Calculated properties

ZnHg4STe4 (space group Imm2); PET-OMAD-S (machine-learned potential); volume of the unit cell (20 atoms) 622.6 Å³
Mg2MnNpO8 (space group Cmmm); r2SCAN; volume of the unit cell 265.4 Å³; number of atoms in the cell 24
Ca3Sc (space group P312); r2SCAN; volume of the unit cell (48 atoms) 1835 Å³
Ca2Mn3CuGe4 (space group P-4m2); r2SCAN; volume of the unit cell (Z = 1) 185.4 Å³
Zn4AlVO8 (space group P2/m); SevenNet-l3i5 (machine-learned potential); volume of the unit cell 148.4 Å³; number of atoms in the cell 14
Pt2Zn4AlSi (space group P-6m2); PBEsol; volume of the unit cell 120.5 Å³; number of formula units Z 1; volume per atom 15.06 Å³
strontium iron arsenide (SrFe2As2) (space group I4/mmm); SevenNet-0 (machine-learned potential); volume of the unit cell 184.1 Å³; number of formula units Z 2
CdZn7S5Se3 (space group P3m1); PBEsol; volume of the unit cell 336.3 Å³; number of atoms in the cell 16
Hf3TiO8 (space group Fmm2); r2SCANh; volume of the unit cell (48 atoms) 519.4 Å³
CoMg4O5 (space group Immm); MACE-MPA-0 (machine-learned potential); volume of the unit cell (20 atoms) 196.1 Å³; volume per atom 9.805 Å³
Y4C6N2(N2)3(CN2)6 (space group P1); r2SCAN+rVV10; volume of the unit cell 959.8 Å³; number of formula units Z 2
Mn3Fe9O16 (space group P2); HSE06; volume of the unit cell 302.7 Å³; number of formula units Z 1
SmPd6In (space group I4/mmm); r2SCAN; volume of the unit cell 539.8 Å³; number of atoms in the cell 32
BaNi2(PO4)2 (space group R-3); PBE; volume of the unit cell (hexagonal axes) 483.6 Å³; number of formula units Z 3; volume per atom 12.40 Å³
CsScSe2 (space group R-3m); vdW-DF; volume of the unit cell (hexagonal axes) 369.6 Å³; number of atoms in the cell 12
VNb (space group P4/nmm); HSE06; volume of the unit cell 61.88 Å³; number of formula units Z 2